Im-3m Ta(110) on I4mm BaSrTi2O6(100) [perovskite (110)]
functional: r²SCAN+rVV10 with HSE06 band edges
remark: this method failed a lab check: a barrier's change between two metals on one substrate
electron injection barrier: 0.0478 eV
hole injection barrier: 3.26 eV